First-principles data

| formula | space group | method | result |
|---|---|---|---|
| CuAgIn4Sn4 | Amm2 | vdW-DF | unit-cell volume (Z = 2) 549.0 Å³ |
| Al3PtSc3Ge2 | P-62m | DFT (r2SCAN) | unit-cell volume 157.4 Å³; number of atoms in the cell 9 |
| PtCa4 | Cmce | r²SCAN+rVV10 | unit-cell volume (20 atoms) 723.2 Å³ |
| Ti2Au2AgLiO6 | Ama2 | DFT (r2SCAN) | unit-cell volume (48 atoms) 584.6 Å³ |